Calculated properties

compound & space group & system & method & remark & result \\
\hline
Ba2GaNbO6 & Fm-3m & K on Ba's site & r2SCAN with HSE06 band edges & - & ZPL of the conduction-band-to-defect transition (initial charge state 0) 4.30 eV; Franck–Condon shift for electron capture at charge 0 0.95 eV; mean phonon energy E_ph for capture of an electron by the 0 charge state 53 meV; Huang–Rhys factor (lower bound) for electron capture in the 0 charge state 18.0; classical energy barrier to non-radiative electron capture by the defect in charge state 0 2.95 eV; E_em (radiative e⁻ capture, initial charge 0) 3.35 eV \\
BiO₃Y & Pnma & F replacing O, site 8d at 0.18 0.57 0.66 & r2SCAN with HSE06 band edges & - & zero-phonon energy for hole capture at a centre of charge 0 2.82 eV; E_rel (h⁺ capture at q = 0) 1.46 eV; mean phonon energy E_ph for capture of a hole by the 0 charge state 36 meV; lower-bound estimate of the Huang–Rhys parameter S for hole trapping in charge state 0 40.4; classical barrier for nonradiative hole capture in charge state 0 0.32 eV; PL peak position for radiative hole capture by the 0 charge state 1.36 eV \\
baghdadite (Ca₃O₉Si₂Zr) & - & Li replacing Ca, site 4e at 0.36 0.08 0.39 & r2SCAN with HSE06 band edges & further charges may be stable & ZPL of the conduction-band-to-defect transition (initial charge state 0) 4.87 eV; Franck–Condon shift for electron capture at charge 0 1.28 eV; mean phonon energy E_ph for capture of an electron by the 0 charge state 73 meV; Huang–Rhys factor (lower bound) for electron capture in the 0 charge state 17.6; classical energy barrier to non-radiative electron capture by the defect in charge state 0 2.53 eV; E_em (radiative e⁻ capture, initial charge 0) 3.59 eV \\
rhombohedral yttrium oxyfluoride & - & O vacancy & DD-RSH-CAM & further charges may be stable & zero-phonon energy for hole capture at a centre of charge +1 5.83 eV; E_rel (h⁺ capture at q = +1) 1.95 eV; mean phonon energy E_ph for capture of a hole by the +1 charge state 42 meV; lower-bound estimate of the Huang–Rhys parameter S for hole trapping in charge state +1 46.4; classical barrier for nonradiative hole capture in charge state +1 1.93 eV; PL peak position for radiative hole capture by the +1 charge state 3.88 eV \\
TiSiO4 & F-43m & Al on Ti's site & r2SCAN with HSE06 band edges & further charges may be stable & ZPL of the conduction-band-to-defect transition (initial charge state 0) 3.73 eV; Franck–Condon shift for electron capture at charge 0 1.23 eV; mean phonon energy E_ph for capture of an electron by the 0 charge state 92 meV; Huang–Rhys factor (lower bound) for electron capture in the 0 charge state 13.3; classical energy barrier to non-radiative electron capture by the defect in charge state 0 1.27 eV; E_em (radiative e⁻ capture, initial charge 0) 2.50 eV \\
barium aluminate (BaAl₂O₄) & P6₃22 & O vacancy, site 2c at 1/3 2/3 0.25 & r2SCAN with HSE06 band edges & further charges may be stable; The perfect crystal gains by a distortion that a defect or a carrier set off in another calculation, so it is probably unstable at 0 K, and these numbers are for the undistorted form & ZPL of the conduction-band-to-defect transition (initial charge state +2) 2.89 eV; Franck–Condon shift for electron capture at charge +2 1.87 eV; mean phonon energy E_ph for capture of an electron by the +2 charge state 34 meV; Huang–Rhys factor (lower bound) for electron capture in the +2 charge state 54.4; classical energy barrier to non-radiative electron capture by the defect in charge state +2 0.14 eV; E_em (radiative e⁻ capture, initial charge +2) 1.02 eV \\
ZrF4 & P21/c & Nb on Zr's site & r2SCAN with HSE06 band edges & - & zero-phonon energy for hole capture at a centre of charge 0 5.14 eV; E_rel (h⁺ capture at q = 0) 1.33 eV; mean phonon energy E_ph for capture of a hole by the 0 charge state 70 meV; lower-bound estimate of the Huang–Rhys parameter S for hole trapping in charge state 0 19.0; PL peak position for radiative hole capture by the 0 charge state 3.81 eV \\
ordered GaAs₀.₂₅P₀.₇₅ & P4̄3m & antisite As on the Ga sublattice & r2SCAN with HSE06 band edges & - & zero-phonon energy for hole capture at a centre of charge 0 1.00 eV; E_rel (h⁺ capture at q = 0) 0.16 eV; mean phonon energy E_ph for capture of a hole by the 0 charge state 32 meV; lower-bound estimate of the Huang–Rhys parameter S for hole trapping in charge state 0 4.8; classical barrier for nonradiative hole capture in charge state 0 1.14 eV; PL peak position for radiative hole capture by the 0 charge state 0.85 eV \\